[PET-OMat-S (machine-learned potential)] Pd4In3GaSn4 (P-43m): compression modulus = 74 GPa